Calculated properties

CdTe
functional: revPBE
frequency of the highest optical mode at Γ with LO–TO splitting: 149 cm-1
ν_LO(Γ): 149 cm-1
observed: zone-centre LO phonon = 21 meV (zincblende, approximate)